Simulation summary

trigonal HfPt2S2Se4 (P3m1, no. 156), -2.4% biaxial strain parallel to (0001) / r²SCAN+D3(BJ) / theoretical VBM–CBM gap 0.62 eV
rhombohedral MgCdO2 (R3m, no. 160) / SOGGA / minimum optical phonon frequency ω_min at the Γ point (imaginary modes negative) 81.07 cm^-1
alpha-gallium(III) oxide (R-3c, rhombohedral), thulium at the gallium position / r²SCAN with HSE06 band edges / luminescence band width at room temperature for capture of an electron by the defect with charge +1 0.70 eV
tetragonal CoPtPdNi5 (P4/mmm, no. 123) / DFT-r2SCAN / theoretical VBM–CBM gap 0.00 eV